Computed values

Task: estimate the r2SCAN result for PdCu2Zn5 (I4/mmm, No. 139).
Answer: ε1 at 633 nm -11 and ε2 at 633 nm 7.2

Q: What does r²SCAN+U give for SrMgCoF6 (P-31c, No. 163)?
A: The E_hull is 25 meV per atom and the mass per unit volume is 3.76 g cm⁻³.

Q: What does r²SCAN with HSE06 band edges give for Mg incorporated on the Li sublattice in Na2Li(NH2)3 (P4_2/m, No. 84) (in equilibrium with the host's decomposition products)?
A: The defect formation energy with EF halfway between the VBM and CBM is -0.71 eV.

Task: estimate the r2SCAN result for Ta7Cu6 (R-3m, No. 166).
Answer: length of lattice vector a 4.961 Å, lattice parameter c 27.35 Å, mass per unit volume 14.08 g cm⁻³ and average nearest-neighbor distance 2.578 Å